| Compound | Symmetry | Method | Unit cell volume (16 atoms) [Å³] |
|---|---|---|---|
| Bi₃Sc₄Te | Cmmm | r2SCAN+rVV10 | 421.8 |